crystal  lab value  theory  remark  conduction offset (film less substrate) [eV]
cubic GaN(111)A deposited on SiC(111)B (F-43m), coincidence cell 3  the interface of SiC with GaN: conduction band offset = 0.62 eV (in size, on 6H-SiC, type-II)  HSE06  not checked against measurements  0.56
F-43m CdS(111)A on R3m Sb2TeSe2(0001)  -  r²SCAN+rVV10 with HSE06 band edges  -  1.21
cubic AlP(110) deposited on tetragonal CuGaS2(110)  -  r²SCAN+rVV10 with HSE06 band edges  this method missed its lab check  -0.03
cubic InP(100) deposited on cubic ZnSe(100), coincidence cell 2  -  r²SCAN+rVV10 with dielectric-dependent hybrid r²SCAN band edges  this method missed its lab check  -0.94